{"compound": "Ag2Bi2SeSF4", "space_group": "#38", "method": "DFT-r2SCAN", "volume [Å³/atom]": 20.7}
{"compound": "Pb2HfRuO6", "space_group": "#87", "method": "TM", "remark": "doubtful: it includes the strain energy of another functional's geometry", "E_f [eV atom⁻¹]": -1.88}